Calculated properties

When trigonal Rb3Zn2PdF9 [P-3m1, No. 164] is calculated with DFT-r2SCAN, the basal-plane hole effective mass is 2.2 m_e.
We ran r²SCAN+rVV10 on rhombohedral Tl4Nd3TmS8 [R-3m, No. 166] and found that its basal-plane hole effective mass is 0.53 m_e and its effective mass of holes in the c direction is 0.22 m_e.
When monoclinic C10H11BrO [P21, No. 4] is calculated with r²SCAN+rVV10, the b-axis hole mass mh,b is 2.4 m_e, the hole eff. mass (3° from a) is 5.8 m_e and the hole effective mass at 3° from the normal to the ab plane is 20 m_e.
When orthorhombic Sr2LaCu2GaO7 [Ima2, No. 46] is calculated with DFT-r2SCAN, the b-axis hole mass mh,b is 0.35 m_e and the effective mass of holes in the c direction is 0.53 m_e.
When α-Na2PtO3 [C2/c, No. 15] is calculated with DFT-r2SCAN, the b-axis hole mass mh,b is 1.5 m_e, the hole effective mass along the a axis is 1.6 m_e and the out-of-plane hole effective mass (⊥ ab) is 14 m_e.
We ran r²SCAN+rVV10 on triclinic AuSCl [P-1, No. 2] and found that its effective mass of holes at 16° to the b-axis is 1.1 m_e, its hole effective mass at 21° from the normal to the ab plane is 3.5 m_e and its effective mass of holes at an angle of 21° to [10−1] is 4.5 m_e.
When monoclinic Fr2AmO2F4 [C2/m, No. 12] is calculated with DFT-r2SCAN, the b-axis hole mass mh,b is 16 m_e and the effective mass of holes at 5° to the c-axis is 47 m_e.
We ran DFT-r2SCAN on rhombohedral CsTl2YF6 [R-3, No. 148] and found that its basal-plane hole effective mass is 3.8 m_e and its effective mass of holes in the c direction is 47 m_e.
We ran r²SCAN+U on triclinic RaLuFe4O7 [P1, No. 1] and found that its hole eff. mass (16° from a) is 16 m_e, its hole effective mass at 20° from the normal to the ab plane is 35 m_e and its hole effective mass at 21° from the normal to the ac plane is 38 m_e.
When Ag2In2SeS3 [C2] is calculated with r²SCAN+rVV10, the mh* (22° from a*) is 0.39 m_e, the b-axis hole mass mh,b is 1.0 m_e and the effective mass of holes at 22° to the c-axis is 1.1 m_e.
When orthorhombic SnO [P212121, No. 19] is calculated with DFT-r2SCAN, the b-axis hole mass mh,b is 0.30 m_e, the hole effective mass along the a axis is 0.55 m_e and the effective mass of holes in the c direction is 1.5 m_e.
When rhombohedral Cs2K2ZnSb2 [R-3m, No. 166] is calculated with r²SCAN+rVV10, the basal-plane hole effective mass is 2.0 m_e and the effective mass of holes in the c direction is 1.2 m_e.
We ran r²SCAN+U on FeGe2O4 [P4122] and found that its basal-plane hole effective mass is 1.1 m_e and its effective mass of holes in the c direction is 3.8 m_e.
When FrTbZnSe3 [Cmcm] is calculated with r²SCAN+rVV10, the hole effective mass along the a axis is 0.27 m_e, the effective mass of holes in the c direction is 2.2 m_e and the b-axis hole mass mh,b is 5.5 m_e.
When tetragonal ordered CdTe0.2S0.8 [I-4m2, No. 119] is calculated with r²SCAN+rVV10, the basal-plane hole effective mass is 0.41 m_e.
We ran r²SCAN+rVV10 on monoclinic C6H6N2O2 [P21/c, No. 14] and found that its mh* (23° from a*) is 1.4 m_e, its effective mass of holes at an angle of 2° to [10−1] is 3.5 m_e and its b-axis hole mass mh,b is 6.7 m_e.
When tetragonal BaLaNiRuO6 [I-4, No. 82] is calculated with r²SCAN+U, the basal-plane hole effective mass is 4.7 m_e and the effective mass of holes in the c direction is 3.0 m_e.
We ran DFT-r2SCAN on PbSiF6 [R-3m] and found that its basal-plane hole effective mass is 2.7 m_e and its effective mass of holes in the c direction is 1.1 m_e.
We ran DFT-r2SCAN on Ba3WO6 [C2/m] and found that its mh* (3° from a*) is 1.6 m_e, its effective mass of holes at 3° to the c-axis is 1.9 m_e and its b-axis hole mass mh,b is 3.1 m_e.
We ran r²SCAN+U+rVV10 on orthorhombic MoBr2Cl [Pmmn, No. 59] and found that its hole effective mass along the a axis is 3.2 m_e, its b-axis hole mass mh,b is 4.2 m_e and its effective mass of holes in the c direction is 7.0 m_e.
We ran DFT-r2SCAN on monoclinic Lu(OH)Se [P21/m, No. 11] and found that its b-axis hole mass mh,b is 0.33 m_e, its hole effective mass along the a axis is 0.91 m_e and its out-of-plane hole effective mass (⊥ ab) is 30 m_e.
We ran DFT-r2SCAN on trigonal Rb3Cd2PdF9 [P-3m1, No. 164] and found that its basal-plane hole effective mass is 1.5 m_e and its effective mass of holes in the c direction is 2.3 m_e.
When monoclinic Ge2P2Se6 [Pc, No. 7] is calculated with r²SCAN+rVV10, the b-axis hole mass mh,b is 1.2 m_e, the hole eff. mass (10° from a) is 1.6 m_e and the hole effective mass at 10° from the normal to the ab plane is 4.7 m_e.
We ran r²SCAN+rVV10 on monoclinic CuPdBr4 [C2/m, No. 12] and found that its effective mass of holes at 4° to the c-axis is 0.82 m_e, its mh* (4° from a*) is 3.2 m_e and its b-axis hole mass mh,b is 3.8 m_e.
We ran r²SCAN+rVV10 on monoclinic C13H16S5 [P21, No. 4] and found that its b-axis hole mass mh,b is 5.0 m_e, its effective mass of holes at 6° to the c-axis is 8.4 m_e and its mh* (6° from a*) is 38 m_e.
We ran r²SCAN+rVV10 on monoclinic Ca4SbAsI2 [P2/m, No. 10] and found that its b-axis hole mass mh,b is 0.32 m_e, its hole effective mass at 10° from the normal to the ab plane is 3.2 m_e and its hole eff. mass (10° from a) is 5.0 m_e.
We ran DFT-r2SCAN on tetragonal ordered Ba0.5Ca0.5Nb2O6 [P4/mmm, No. 123] and found that its basal-plane hole effective mass is 2.1 m_e and its effective mass of holes in the c direction is 2.3 m_e.
When orthorhombic Rb2FeTe2 [Ibam, No. 72] is calculated with r²SCAN+rVV10, the effective mass of holes in the c direction is 31 m_e.
We ran r²SCAN+U on LiMoO2 [R-3m] and found that its basal-plane hole effective mass is 2.8 m_e and its effective mass of holes in the c direction is 3.5 m_e.
When RbLiNpTe3 [Cmcm] is calculated with r²SCAN+rVV10, the b-axis hole mass mh,b is 1.9 m_e, the hole effective mass along the a axis is 2.6 m_e and the effective mass of holes in the c direction is 3.0 m_e.
When monoclinic HgMnGa4Se8 [C2, No. 5] is calculated with r²SCAN+rVV10, the b-axis hole mass mh,b is 1.9 m_e, the effective mass of holes at an angle of 22° to [10−1] is 2.2 m_e and the effective mass of holes at an angle of 22° to [101] is 2.7 m_e.
We ran r²SCAN+U+rVV10 on monoclinic MnGeI4 [C2/m, No. 12] and found that its effective mass of holes at 13° to the c-axis is 0.66 m_e, its b-axis hole mass mh,b is 1.0 m_e and its mh* (13° from a*) is 1.4 m_e.